Within DFT-PBEsol, orthorhombic Pd3Ru2PtSi3 (space group Amm2) is found to have a unit cell volume of 250.7 Å³, a number of formula units Z of 2 and a volume per atom of 13.93 Å³.
KLiZn3O4 (space group Cm) was studied in DFT-r2SCAN, where its cell volume V (Z = 2) equals 221.4 Å³ and its volume per atom equals 12.30 Å³.
Within PET-OMAD-S (machine-learned potential), B2 PdAl (space group Pm-3m) is found to have a cell volume (Z = 1) of 28.15 Å³.
orthorhombic CdY3N (space group Pmmm) was studied in optPBE-vdW, where its volume of the conventional unit cell equals 114.5 Å³, its number of atoms in the cell equals 5 and its volume per atom equals 22.90 Å³.
Within DFT (LDA), Pb3S2Te (space group I4/mmm) is found to have a unit cell volume (Z = 2) of 330.3 Å³.
Sc2ZrInP2S2 (space group R-3m) was studied in DFT-r2SCAN, where its volume of the conventional unit cell (hexagonal axes, Z = 3) equals 493.4 Å³.
Within PET-MAD-S 1.6 (machine-learned potential), B2 ruthenium aluminide is found to have a cell volume V of 26.48 Å³ and a number of atoms in the cell of 2.
Within DFT-HSE06, trigonal FeZrSbO6 (space group P312) is found to have a unit cell volume (9 atoms) of 103.3 Å³ and a volume per atom of 11.48 Å³.
triclinic CuFeP2O7 (space group P1) was studied in r²SCAN+U, where its unit cell volume (11 atoms) equals 120.7 Å³.
Within DFT-PBE, hexagonal TaNbC2 (space group P-6m2) is found to have a volume of the unit cell of 52.79 Å³ and a number of formula units Z of 1.
Within DFT-r2SCAN, rhombohedral CrAu7Bi (space group R3m) is found to have a cell volume V (hexagonal axes) of 4065 Å³ and a number of atoms in the cell of 216.
rhombohedral YNi2CuGa4 (space group R-3m) was studied in r²SCAN+rVV10, where its unit cell volume (hexagonal axes, 24 atoms) equals 362.6 Å³.